DFT results

Task: estimate the HSE06 result for CsNpF$_8$ [P4/nmm].
Answer: theoretical band gap 3.4 eV

Task: estimate the HSE06 result for TaVW2S8 [Pmm2].
Answer: theoretical band gap 0.0 eV

Task: estimate the HSE06 result for fct FePt (external pressure of 8 GPa).
Answer: theoretical band gap 0.0 eV

Task: estimate the mBEEF result for Pd7Pb [Fm-3m].
Answer: theoretical band gap 0.0 eV

Q: What does PBEsol give for SbTe$_5$ [P2/m] ((001) in-plane biaxial strain of +3%, no out-of-plane cell relaxation)?
A: The theoretical band gap is 0.0 eV.

Task: estimate the DD-RSH-CAM with spin-orbit coupling result for MgCd$_2$S$_3$ [Cmc2$_1$].
Answer: theoretical band gap 3.7 eV

Task: estimate the HSE06 result for IrInO4 [I41md] (on the lattice of IrAlO4).
Answer: theoretical band gap 0.0 eV

Task: estimate the HSE06 result for KCaBO$_3$ [P6$_3$/mmc].
Answer: theoretical band gap 5.2 eV